Calculated properties

When triclinic CH4O7P2Pu in P-1 is calculated with r2SCAN+rVV10, the Pu spin moment magnitude (with SOC) is 3.38 μ_B and the net spin magnetic moment including spin–orbit interaction is 3.84 μB per formula unit. We ran r²SCAN on orthorhombic KOsSbO6 in Imma and found that its Os spin moment magnitude (with SOC) is 0.80 μ_B and its net spin magnetic moment including spin–orbit interaction is 1.89 μB per formula unit. When orthorhombic Ce4CmO9 in Imm2 is calculated with r2SCAN+U, the Cm spin moment magnitude (with SOC) is 6.08 μ_B and the net spin magnetic moment including spin–orbit interaction is 7.76 μB per formula unit. We ran r²SCAN on tetragonal ThCr2Si2 in I4/mmm and found that its Cr spin moment magnitude (with SOC) is 3.01 μ_B. We ran r²SCAN on monoclinic Ag2PbGaF8 in P2/m and found that its Ag spin moment magnitude (with SOC) is 0.31 μ_B. When monoclinic Na2BiNi2O6 in C2/m is calculated with r2SCAN+U, the Ni spin moment magnitude (with SOC) is 1.45 μ_B. We ran r2SCAN+U on tetragonal RaSrCu2O4 in P4/mmm and found that its Cu spin moment magnitude (with SOC) is 0.52 μ_B. We ran r2SCAN+rVV10 on NpOBr in R-3m and found that its Np spin moment magnitude (with SOC) is 3.15 μ_B. When triclinic Rb2Hg2IrO6 in P-1 is calculated with r²SCAN, the Ir spin moment magnitude (with SOC) is 0.89 μ_B. We ran r²SCAN on cubic Co2MnSn in Fm-3m and found that its Co spin moment magnitude (with SOC) is 1.06 μ_B, its Mn spin moment magnitude (with SOC) is 3.40 μ_B and its net spin magnetic moment including spin–orbit interaction is 5.18 μB per formula unit. When cubic V6FeSn in Pm-3 is calculated with r²SCAN, the Fe spin moment magnitude (with SOC) is 2.28 μ_B. We ran r2SCAN+U on trigonal LiPbNpBr6 in P-31c and found that its Np spin moment magnitude (with SOC) is 3.64 μ_B and its net spin magnetic moment including spin–orbit interaction is 3.88 μB per formula unit. We ran r²SCAN on tetragonal Hf2ZrTiN in P4/mmm and found that its Ti spin moment magnitude (with SOC) is 1.00 μ_B. We ran r2SCAN+U+rVV10 on tetragonal Tl3Mn2Cl2F5 in I4/mmm and found that its Mn spin moment magnitude (with SOC) is 4.20 μ_B. We ran r²SCAN on monoclinic Pa4PSe2S in P2/m and found that its Pa spin moment magnitude (with SOC) is 0.00 μ_B and its net spin magnetic moment including spin–orbit interaction is 0.00 μB per formula unit. When monoclinic VNi2Pt2 in C2/c is calculated with r²SCAN, the V spin moment magnitude (with SOC) is 0.00 μ_B. We ran r²SCAN on cubic Ce3Tl in Pm-3m and found that its Ce spin moment magnitude (with SOC) is 1.38 μ_B and its net spin magnetic moment including spin–orbit interaction is 4.91 μB per formula unit. When tetragonal Ni6RuPt in P4/mmm is calculated with r²SCAN, the Ni spin moment magnitude (with SOC) is 0.95 μ_B, the Ru spin moment magnitude (with SOC) is 1.67 μ_B, the Pt spin moment magnitude (with SOC) is 0.29 μ_B and the net spin magnetic moment including spin–orbit interaction is 7.27 μB per formula unit. When Ac3Al2TiO9 in C2/m is calculated with r2SCAN+U, the Ti spin moment magnitude (with SOC) is 0.68 μ_B. We ran r2SCAN+U on Sr3Ni2PuO9 in P-3m1 and found that its Ni spin moment magnitude (with SOC) is 1.43 μ_B, its Pu spin moment magnitude (with SOC) is 1.36 μ_B and its net spin magnetic moment including spin–orbit interaction is 3.93 μB per formula unit. When monoclinic NpSnBr5 in P21/m is calculated with r2SCAN+rVV10, the Np spin moment magnitude (with SOC) is 3.59 μ_B and the net spin magnetic moment including spin–orbit interaction is 3.88 μB per formula unit. We ran r²SCAN on tetragonal Ac3Cu2AmO8 in P4mm and found that its Am spin moment magnitude (with SOC) is 4.90 μ_B and its net spin magnetic moment including spin–orbit interaction is 5.28 μB per formula unit. We ran r²SCAN on orthorhombic Mn3Ni2Pt3 in Immm and found that its Ni spin moment magnitude (with SOC) is 0.17 μ_B. When SrCrOsO6 in P312 is calculated with r²SCAN, the Cr spin moment magnitude (with SOC) is 2.02 μ_B and the Os spin moment magnitude (with SOC) is 0.72 μ_B.